Calculated properties

With DFT-r2SCAN, we obtain for AuRhSe<sub>4</sub> in P2/m an interband transition threshold of 0.74 eV, a solar absorptivity of the opaque material of 53 %, a visible light transmittance of a 10 nm film of 23 %, a hyperbolic bandwidth of 0.00 eV and an average interband dielectric loss factor ε″ over the 800–2500 nm band of 7.2. Calculations on CaNiC<sub>2</sub> in Amm2 with DFT-r2SCAN yield an interband transition threshold of 0.87 eV, a solar absorptivity of the opaque material of 62 %, a visible light transmittance of a 10 nm film of 34 %, a hyperbolic bandwidth of 0.00 eV and an average interband dielectric loss factor ε″ over the 800–2500 nm band of 3.1.